Simulation summary

With r²SCAN+rVV10 with HSE06 band edges, we obtain for Cmcm NiB(010) on P-6m2 InSe(0001) (remark: this method failed a lab check: a barrier's change between two metals on one substrate) an electron barrier of 0.05 eV and a hole barrier of 1.05 eV. Calculations on monoclinic Sc3Ti2TaN6 [C2/m] with r²SCAN yield a field gradient Vzz (Ti) of -0.97 ×10²¹ V/m², a field gradient's asymmetry (Ti) of 0.11, a quadrupole coupling size (Ti) of 5.81 MHz, a highest NQR line (Ti) of 1.24 MHz, a field gradient Vzz (Ta) of -1.88 ×10²¹ V/m² and a field gradient's asymmetry (Ta) of 0.06. With r²SCAN, we obtain for orthorhombic SrCaPt2Zn [Imm2] (remark: without LO-TO splitting) a highest zone-center phonon frequency of 201 cm⁻¹. With r²SCAN, we obtain for monoclinic La3Y13O24 [C2] (at 600 K) a frequency below which heat is carried in 100 nm grains (50%) of 63 cm-1 and a frequency below which heat is carried in 100 nm grains (90%) of 144 cm-1. With r²SCAN+rVV10, we obtain for AgCuAl2Te4 [I-4] (at 300 K) a lattice thermal conductivity within one 100 nm grain (a) of 2.1 W/(m K), a lattice thermal conductivity within one 100 nm grain (b) of 2.1 W/(m K) and a lattice thermal conductivity within one 100 nm grain (c) of 1.6 W/(m K). With r²SCAN, we obtain for monoclinic Cu2Al2SeS3 [C2] a volume of 19.1 Å³ per atom. With r²SCAN+rVV10, we obtain for monoclinic Be2SiS4 [P2_1] a computed band gap of 2.86 eV. With r²SCAN+U, we obtain for rhombohedral CsIn2NpCl6 [R3] a computed band gap of 2.82 eV. With r²SCAN, we obtain for monoclinic Ca3Au4Sb2 [C2/m] a nearest neighbours (Au–Sb) of 2.69 Å, a nearest neighbours (Au–Au) of 2.70 Å and a nearest neighbours (Ca–Au) of 3.26 Å. Calculations on tetragonal Rb4FeTeCl12 [P4/mmm] with r²SCAN+U+rVV10 yield a plasma frequency of 0.52 eV, a rms Fermi velocity of 0.99 ×10⁵ m/s, a resistivity times mean free path of 197 ×10⁻¹⁶ Ω m², a lowest plasma frequency of 0.19 eV, a highest plasma frequency of 0.62 eV and a resistivity times mean free path along best axis of 140 ×10⁻¹⁶ Ω m². With HSE, we obtain for monoclinic MgTa2Rh3Sb3 [Cc] a computed least direct gap of 1.65 eV, a computed band gap with spin-orbit coupling of 1.46 eV and a computed least direct gap with spin-orbit coupling of 1.57 eV. With GGA-PBEsol, we obtain for orthorhombic CsNO3 (caesium nitrate) [Pmmn] a lowest optical phonon at the zone centre (negative if imaginary) of 32.95 cm⁻¹, a mean electronic relative permittivity of 2.532 and a long-wavelength refractive index (mean over directions) of 1.591. Experimentally, CsNO3 (hexagonal, P31) has a refractive index of 1.55.